{"formula": "tetragonal FePd2Pt", "sg": "P4/mmm", "xc": "r2SCAN", "volume of the conventional unit cell [Å³]": 57.92, "number of formula units Z": 1, "volume per atom [Å³]": 14.48}